SmAgPb (P6₃mc, no. 186) by HISS (remark: other calculations of this phase find no net moment) → magnetic moment 5.13 μB/formula unit
MnCo₄Pd (P3m1, no. 156) by LDA (remark: another spin order may be lower) → magnetic moment 5.43 μB/formula unit
Y₉Al₃N₂ (P3̄m1, no. 164) by r²SCAN → magnetic moment 1.21 μB/formula unit
Pd6SnGeSb (P-6) by r²SCAN → magnetic moment 0.00 μB/formula unit
HfMo₂CrN₄ (P3m1, no. 156) by HSE (remark: another spin order may be lower) → magnetic moment 2.58 μB/formula unit
TlRbNiF₄ (I4mm, no. 107) by LDA+U (remark: another spin order may be lower) → magnetic moment 2.00 μB/formula unit
calcium titanium trioxide (R3̄, no. 148) by r2SCAN+U → magnetic moment 0.00 μB/formula unit
Sc₂PtAg (Fm3̄m, no. 225) by GGA-PBEsol → magnetic moment 0.00 μB/formula unit
Cs2AgFeCl6 (Fm-3m) by r2SCAN+rVV10 → magnetic moment 0.00 μB/formula unit
Dy₃CrO₆ (R3̄, no. 148) by r²SCAN (remark: 4f moments left out; the magnetic order is undecided) → magnetic moment 0.00 μB/formula unit
HfVO4 (P-4m2) by vdW-DF (remark: another spin order may be lower) → magnetic moment 1.00 μB/formula unit
PrGeO (R3̄m, no. 166) by r2SCAN+rVV10 (remark: 4f moments left out) → magnetic moment 0.00 μB/formula unit